First-principles data

Q: What does DFT (r2SCAN) give for the (130) surface of LuMn4C4 (space group I4/m)?
A: The surface energy γ is 1.6 J/m².

Q: What does DFT (r2SCAN) give for the Hf2Ti3C4 (201) surface (space group #12)?
A: The surface energy γ is 2.5 J/m².

Q: What does DFT (r2SCAN) give for the Zr2NbB6 (10-12) surface (space group #191)?
A: The surface energy γ is 3.0 J/m².

Task: estimate the DFT (r2SCAN) result for the LiBiO3 (010) surface (space group #52) (remark: may be polar).
Answer: surface energy γ 1.3 J/m²

Q: What does DFT (r2SCAN) give for the CoGe2 (210) surface (space group #64) (no spin)?
A: The surface energy γ is 1.2 J/m².

Q: What does DFT-PBEsol give for the AlSb (010) surface (space group #8) (6.4 Å film)?
A: The surface energy γ is 0.5 J/m².